Simulation summary

formula; symmetry; case; theory; remark; result
Tl₂HgNpBr₆; No. 146; -; r2SCAN+rVV10; -; "effective density of valence states at 300 K 5.1e+19 per cm³; distance to the next valence band of its spin 0.27 eV; distance to the valence top of the other spin 0.20 eV"
ScIn2Te4; R-3m; -; optB88-vdW; doubtful: it includes the strain energy of another functional's geometry; formation energy -0.6 eV per atom
GaCrTeO₆; No. 102; -; r2SCAN+U shifted to the HSE06 gap; -; "refractive index at long wavelengths 2.02; electronic permittivity 4.09; refractive index at 589 nm 2.07; birefringence at long wavelengths 0.122; birefringence at 589 nm 0.127; Abbe number 34"
Dy2O2(SO4); C2/c; -; r2SCAN+rVV10; -; formation energy -3.1 eV per atom
trilithium tantalate; No. 13; -; r²SCAN; -; "elastic constant (C44) 62.2 GPa; elastic constant (C55) 55.6 GPa; elastic constant (C66) 65.2 GPa; elastic constant (C15) 27.9 GPa; elastic constant (C25) -32.2 GPa; elastic constant (C35) -16.4 GPa"
Mg₈Cu₂Au; No. 12; -; r²SCAN; -; "elastic constant (C44) 40.0 GPa; elastic constant (C55) 16.7 GPa; elastic constant (C66) 29.7 GPa; elastic constant (C15) -9.3 GPa; elastic constant (C25) -1.9 GPa; elastic constant (C35) 4.6 GPa"
Si(111) (Fd3̄m)/HfSiO₄(100) (I4₁/amd) heterojunction; -; -; r2SCAN+rVV10 with HSE06 band edges; -; "valence offset (film less substrate) 5.05 eV; conduction offset (film less substrate) -1.13 eV"
SrGa12O19; P63/mmc; neutral Sr vacancy, Sr-rich; r²SCAN; -; unrelaxed formation energy 11.59 eV
Ir₄N; No. 221; -; r²SCAN; -; lowest optical phonon at the zone centre (negative if imaginary) -425.4 cm⁻¹
CrNiPt; No. 44; -; r²SCAN; -; formation energy -0.2 eV per atom
Sr₄HfO₆; No. 167; -; r²SCAN; -; "electron Frohlich coupling 5.58; mean longitudinal polar phonon 60 meV"
ZrTi5N6; C2/m; -; r²SCAN; -; "plasma frequency 6.58 eV; rms Fermi velocity 6.35 ×10⁵ m/s; resistivity times mean free path 7.54 ×10⁻¹⁶ Ω m²; lowest plasma frequency 6.28 eV; highest plasma frequency 6.75 eV; resistivity times mean free path along best axis 7.19 ×10⁻¹⁶ Ω m²"
cubic antiperovskite La₃AlN; -; -; r2SCAN+rVV10; -; "electrons per atom (filled shells, N 2p) 3.9; band centre from the Fermi level (filled shells, N 2p) -2.98 eV"
PbHgCl₄; No. 15; -; r2SCAN+SOC; -; "valence spin splitting 0.00 meV; valence spin splitting coefficient α 0.00 eV Å; conduction spin splitting 0.00 meV; conduction spin splitting coefficient α 0.00 eV Å"
diamond-cubic Ge; Fd-3m; Ga on Ge's site next to N on Ge's site; HSE06; -; "transition level above valence band (0/-1) 0.61 eV; transition level below conduction band (0/-1) 0.14 eV; transition level above valence band (-1/-2) 0.69 eV; transition level below conduction band (-1/-2) 0.06 eV"
Ba₅Pt₂O₉; No. 150; Y-for-Ba substitution, site 2d at 1/3 2/3 0.25; r2SCAN with HSE06 band edges; -; "unpaired electrons (charge +1) 0.00; unpaired electrons (charge 0) 1; unpaired electrons (charge -1) 0.00"
CaRuGe₃; No. 107; -; r²SCAN; -; "nearest neighbours (Ru–Ge) 2.35 Å; nearest neighbours (Ca–Ge) 3.21 Å"
Ti₁₀Si₃As₃; No. 189; -; r²SCAN; -; "states at the Fermi level per eV per atom of its element (Ti 3d) 0.96; states at the Fermi level per eV per atom of its element (Si 3p) 0.065; states at the Fermi level per eV per atom of its element (As 4s) 0.009; states at the Fermi level per eV per atom of its element (As 4p) 0.052"
Mg₆ZrS₈; No. 225; -; r²SCAN; -; "mean Bader charge (Mg) 1.71 e; mean Bader charge (Zr) 2.24 e; mean Bader charge (S) -1.57 e"
Ag2HgSnS4; I-42m; -; r2SCAN+rVV10; -; "rms displacement at 298 K (S, c) 0.151 Å; rms displacement at 298 K (S, perpendicular to c) 0.159 Å"
hexagonal Laves phase MgIr₂ (101̄0); -; top layer Mg₂Ir, then 2 Ir; r²SCAN; -; work function 4.2 eV
FePd6Au3; P21/m; -; r²SCAN; -; "sizes of spin moments (with spin-orbit coupling, Fe) 3.57 μB; net spin moment (with spin-orbit coupling) 4.78 μB per formula unit"
GdTi₆Sn₄; No. 166; 119Sn Mössbauer resonance; r²SCAN; -; mean isomer shift against CaSnO3 or SnO2 1.71 mm/s
Hf₅S₄Se₆; No. 12; -; rev-vdW-DF2; -; formation energy -1.5 eV per atom